Simulation summary

Compound; Symmetry; Functional; Result; experiment
Heusler ScPd2Sn; #225; r2SCAN meta-GGA; position of the strongest Raman peak 73 1/cm; -
LiBeP; #129; r2SCAN meta-GGA; "position of the strongest Raman peak 449 1/cm; percentage contribution of the strongest mode to the total integrated Raman intensity 34; scattering efficiency of the strongest Raman line 230 ×10⁻⁹ per cm per sr; Raman efficiency summed over all modes 650 ×10⁻⁹ per cm per sr; Tr(ε∞)/3 7.49"; -
BaSeS2; P-421m; r2SCAN+rVV10 and r2SCAN; "position of the strongest Raman peak 363 1/cm; percentage contribution of the strongest mode to the total integrated Raman intensity 40; scattering efficiency of the strongest Raman line 4100 ×10⁻⁹ per cm per sr; Raman efficiency summed over all modes 10000 ×10⁻⁹ per cm per sr; Tr(ε∞)/3 6.30"; -
Y2AgAuS4; P-6m2; r2SCAN+rVV10 and r2SCAN; "position of the strongest Raman peak 201 1/cm; percentage contribution of the strongest mode to the total integrated Raman intensity 71; scattering efficiency of the strongest Raman line 590 ×10⁻⁹ per cm per sr; Raman efficiency summed over all modes 830 ×10⁻⁹ per cm per sr; Tr(ε∞)/3 5.42"; -
Sr3GeS4; #31; r2SCAN+rVV10 and r2SCAN; "position of the strongest Raman peak 271 1/cm; percentage contribution of the strongest mode to the total integrated Raman intensity 21; scattering efficiency of the strongest Raman line 700 ×10⁻⁹ per cm per sr; Raman efficiency summed over all modes 3300 ×10⁻⁹ per cm per sr; Tr(ε∞)/3 5.21"; -
Na(CH4ON2)Cl·H2O; #5; r2SCAN+rVV10 and r2SCAN; "position of the strongest Raman peak 64 1/cm; percentage contribution of the strongest mode to the total integrated Raman intensity 25; scattering efficiency of the strongest Raman line 110 ×10⁻⁹ per cm per sr; Raman efficiency summed over all modes 460 ×10⁻⁹ per cm per sr; Tr(ε∞)/3 2.31"; -
SnPO3F; P21/c; r2SCAN+rVV10 and r2SCAN; "position of the strongest Raman peak 247 1/cm; percentage contribution of the strongest mode to the total integrated Raman intensity 27; scattering efficiency of the strongest Raman line 110 ×10⁻⁹ per cm per sr; Raman efficiency summed over all modes 410 ×10⁻⁹ per cm per sr; Tr(ε∞)/3 3.11"; -
CdBeSe2; #33; r2SCAN meta-GGA; "position of the strongest Raman peak 172 1/cm; percentage contribution of the strongest mode to the total integrated Raman intensity 24; scattering efficiency of the strongest Raman line 310 ×10⁻⁹ per cm per sr; Raman efficiency summed over all modes 1300 ×10⁻⁹ per cm per sr; Tr(ε∞)/3 6.08"; -
Mg2Zn3SeS4; I-4m2; r2SCAN meta-GGA; "position of the strongest Raman peak 68 1/cm; percentage contribution of the strongest mode to the total integrated Raman intensity 35; scattering efficiency of the strongest Raman line 27 ×10⁻⁹ per cm per sr; Raman efficiency summed over all modes 77 ×10⁻⁹ per cm per sr; Tr(ε∞)/3 4.81"; -
ZnO; F-43m; r2SCAN meta-GGA; "position of the strongest Raman peak 390 1/cm; percentage contribution of the strongest mode to the total integrated Raman intensity 100; Tr(ε∞)/3 4.51"; ZnO (2H, P63mc): electronic permittivity 3.72
Ba3Sn2; P43212; r2SCAN meta-GGA; "position of the strongest Raman peak 82 1/cm; percentage contribution of the strongest mode to the total integrated Raman intensity 27; scattering efficiency of the strongest Raman line 32000 ×10⁻⁹ per cm per sr; Raman efficiency summed over all modes 120000 ×10⁻⁹ per cm per sr; Tr(ε∞)/3 18.80"; -